Simulation summary

Ag1 Li1 Te1 [#62]
functional: r²SCAN+rVV10
mass per unit volume: 6.05 g cm⁻³
E_hull (compound itself excluded from the hull): 32 meV per atom
cohesive energy: 3.03 eV per atom

Rb3LiBe4As4 [P-3m1]
functional: r²SCAN+rVV10
net magnetization: 0.00 μB/atom

fluorite-type AuGa2
functional: PW91
DOS within ~0.2 eV of E_F: 0.310 states/eV per atom
average Fermi velocity: 11.19 10⁵ m/s

Au2 Mg1 O4 [#15]
functional: r2SCAN
modulus of rigidity (G): 58 GPa
Young's modulus: 147 GPa